DFT results

crystal & symmetry & system & theory & result \\
\hline
Ca₂HfTiO₆ & P2₁/c & Cu interstitial (Cuᵢ) & the study of a defect (r2SCAN, against HSE06's band edges) & defect formation enthalpy at mid-gap EF under the growth conditions most favourable to the defect 2.62 eV; Cu_i formation energy (EF at midgap, elemental Cu reference) 2.62 eV \\
Mg6PdTi5Br36 & P321 & Li on Mg's site & the study of a defect (r2SCAN+rVV10, against HSE06's band edges, with one trapped carrier's self-interaction removed) & defect formation enthalpy at mid-gap EF under the growth conditions most favourable to the defect 0.40 eV \\
ZnHfN₂ & P3m1 & F interstitial (Fᵢ) & the study of a defect (r2SCAN, against HSE06's band edges) & defect formation enthalpy at mid-gap EF under the growth conditions most favourable to the defect 2.19 eV; midgap interstitial formation energy E_form relative to the elemental phase -2.15 eV \\
Cu₂In₂Se₃S & C2 & H interstitial (Hᵢ) & the study of a defect (r2SCAN, against HSE06's band edges) & defect formation enthalpy at mid-gap EF under the growth conditions most favourable to the defect 1.39 eV \\
phenakite-type LiGaGeO₄ & - & H interstitial (Hᵢ) & the study of a defect (r2SCAN, against HSE06's band edges, with one trapped carrier's self-interaction removed) & defect formation enthalpy at mid-gap EF under the growth conditions most favourable to the defect 0.23 eV \\
Si₂Se & Cmcm & N interstitial (Nᵢ) & the study of a defect (r2SCAN+rVV10, against HSE06's band edges) & defect formation enthalpy at mid-gap EF under the growth conditions most favourable to the defect 2.71 eV; midgap interstitial formation energy E_form relative to the elemental phase 0.37 eV \\